Computed values

NdCuMgSe₃ (neodymium copper magnesium selenide) (space group P2₁/m, no. 11) / r2SCAN (remark: 4f levels left out) / E above hull 12 meV per atom / theoretical density 5.80 g/cc
CaCu₂F₆ (calcium copper fluoride) (space group C2/m, no. 12) / r²SCAN+U / E above hull 44 meV per atom / theoretical density 3.87 g/cc
AgBi₃Se₅ (silver bismuth selenide) (space group C2/m, no. 12) / r²SCAN+rVV10 / E above hull 4 meV per atom / energy of cohesion 3.09 eV atom⁻¹ / theoretical density 7.61 g/cc / SOC-corrected formation energy -0.303 eV atom⁻¹
weberite-type Nd₃NbO₇ (space group Cmcm, no. 63) / r2SCAN (remark: 4f levels left out) / E above hull 10 meV per atom / theoretical density 6.72 g/cc
MnAu₂F₈ (manganese gold fluoride) (space group P1̄, no. 2) / r²SCAN+U+rVV10 / E above hull 78 meV per atom / theoretical density 6.49 g/cc / SOC-corrected formation energy -1.638 eV atom⁻¹
AgPuRuO6 (space group C2/c) / r²SCAN+U / E above hull 90 meV per atom / theoretical density 7.60 g/cc
AgClO4·H2O (space group Pbca) / r²SCAN+rVV10 / E above hull 112 meV per atom / energy of cohesion 3.02 eV atom⁻¹ / theoretical density 3.73 g/cc
RbInF₄·2H₂O (space group C2/c, no. 15) / r2SCAN / E above hull 0.0 meV per atom / energy of cohesion 3.81 eV atom⁻¹ / theoretical density 3.46 g/cc